First-principles data

r²SCAN+rVV10 predicts that Li$_{16}$Ba$_{3}$Te$_{11}$ [R$\bar{3}$m] has a cell volume (hexagonal axes) of 2434 Å³ and a number of atoms in the cell of 90. r²SCAN predicts that TiCoH3 [Cmcm] has a cell volume of 136.8 Å³, a number of atoms in the cell of 20 and a volume per atom of 6.840 Å³. r²SCAN predicts that Ba2YAsO6 [Fm-3m] has a cell volume of 550.8 Å³, a number of formula units Z of 4 and a volume per atom of 13.77 Å³. GGA-PBEsol gives Mg2GeO4 [P-3m1] a cell volume of 154.7 Å³ and a number of atoms in the cell of 14.